Calculated properties

Ga3 Ti2 [P4/m] by DFT (r2SCAN) => resistivity at 300 K of a square wire 8 nm wide in r2SCAN 38.2 μΩ cm
Ga1 Ir2 Mg1 [Fm3̄m] by DFT (r2SCAN) => resistivity at 300 K of a square wire 8 nm wide in r2SCAN 12.1 μΩ cm
As1 Ca1 Sn1 [P4/nmm] by DFT (r2SCAN) => resistivity at 300 K of a square wire 8 nm wide in r2SCAN 48.9 μΩ cm
Cd3 Sc1 [P6₃/mmc] by DFT (r2SCAN) => resistivity at 300 K of a square wire 8 nm wide in r2SCAN 34.3 μΩ cm
CsCu2S2 [I4/mmm] by DFT (r2SCAN) => resistivity at 300 K of a square wire 8 nm wide in r2SCAN 55.0 μΩ cm
C1 Hf2 P1 [P6₃/mmc] by DFT (r2SCAN) => resistivity at 300 K of a square wire 8 nm wide in r2SCAN 28.2 μΩ cm
B6 Hf2 Th1 [P6/mmm] by DFT (r2SCAN) => resistivity at 300 K of a square wire 8 nm wide in r2SCAN 29.7 μΩ cm
epsilon-Ti₂N [P4₂/mnm] by DFT (r2SCAN) => resistivity at 300 K of a square wire 8 nm wide in r2SCAN 18.5 μΩ cm
B4 Sc1 Ti1 [P6/mmm] by DFT (r2SCAN) => resistivity at 300 K of a square wire 8 nm wide in r2SCAN 18.1 μΩ cm
epsilon-Au₃In by DFT (r2SCAN) => resistivity at 300 K of a square wire 8 nm wide in r2SCAN 19.6 μΩ cm
MgPd2Be [P4/mmm] by DFT (r2SCAN) => resistivity at 300 K of a square wire 8 nm wide in r2SCAN 13.7 μΩ cm
Al1 Li2 Pd1 [F4̄3m] by DFT (r2SCAN) => resistivity at 300 K of a square wire 8 nm wide in r2SCAN 18.9 μΩ cm
Al2 Os1 Tc1 [P4/mmm] by DFT (r2SCAN) => resistivity at 300 K of a square wire 8 nm wide in r2SCAN 26.5 μΩ cm
Cu1 Ge1 Yb1 [P6₃/mmc] by DFT (r2SCAN) => resistivity at 300 K of a square wire 8 nm wide in r2SCAN 36.7 μΩ cm
Cu1 Ni1 Sn2 [P3̄m1] by DFT (r2SCAN) => resistivity at 300 K of a square wire 8 nm wide in r2SCAN 16.4 μΩ cm
Se1 Th1 [Pm3̄m] by DFT (r2SCAN) => resistivity at 300 K of a square wire 8 nm wide in r2SCAN 11.2 μΩ cm
Al4 Li3 W1 [Im3̄m] by DFT (r2SCAN) => resistivity at 300 K of a square wire 8 nm wide in r2SCAN 41.8 μΩ cm
Cu6 Li1 Pt1 [P4/mmm] by DFT (r2SCAN) => resistivity at 300 K of a square wire 8 nm wide in r2SCAN 14.3 μΩ cm
Br2 La1 [I4/mmm] by DFT (r2SCAN) => resistivity at 300 K of a square wire 8 nm wide in r2SCAN 44.4 μΩ cm
C1 Nb1 Ta1 [P3m1] by DFT (r2SCAN) => resistivity at 300 K of a square wire 8 nm wide in r2SCAN 46.8 μΩ cm
N2 Sc1 Zr1 [I4₁/amd] by DFT (r2SCAN) => resistivity at 300 K of a square wire 8 nm wide in r2SCAN 21.4 μΩ cm
Y2SnTe [P4/mmm] by DFT (r2SCAN) => resistivity at 300 K of a square wire 8 nm wide in r2SCAN 54.3 μΩ cm
Ca1 Te2 Y1 [P4/mmm] by DFT (r2SCAN) => resistivity at 300 K of a square wire 8 nm wide in r2SCAN 41.3 μΩ cm
PdTe [R-3m] by DFT (r2SCAN) => resistivity at 300 K of a square wire 8 nm wide in r2SCAN 27.6 μΩ cm